Computed values

cubic AlAu2Zr3(1 1 0) surface [Fd-3m], terminated by half a layer of Au over Zr2Au2Al
functional: r²SCAN
work function: 4.06 eV

Y2RhGa3 [Cm], (100) surface, ending in Y over RhGa
functional: r²SCAN
work function: 3.25 eV

tetragonal In4Ag(1 1 0) surface [I4/m], slab thickness = 9.8 Å
functional: HSE06
remark: doubtful: the cells may differ in a second way, such as a distortion that only some of them made, so their differences needn't come from the stated change
work function: 3.86 eV

hexagonal Nb3NiS6(10-11) surface [P6322], terminated by S over Nb, S, S, Nb, S and Ni
functional: r²SCAN
work function: 4.57 eV